DFT results

r²SCAN+rVV10 predicts that SrHfCuAs2 in I-4m2 has a cell volume (10 atoms) of 220.6 Å³.